Computed values

Within r2SCAN on a learned potential's paths, interstitial Mg (Mg_i) diffusion in ordered Mg0.125Zn0.875Se (F-43m, #216) (ion charge: 2, path: the easiest) is found to have an E_mig of 0.80 eV. Li4RuH6 (R-3c) was studied in r2SCAN, where its single-crystal elastic constant C11 equals 79.9 GPa, its single-crystal elastic constant C12 equals 15.8 GPa, its single-crystal elastic constant C13 equals -4.3 GPa, its single-crystal elastic constant C33 equals 87.3 GPa, its single-crystal elastic constant C44 equals 17.1 GPa and its single-crystal elastic constant C14 equals -2.0 GPa.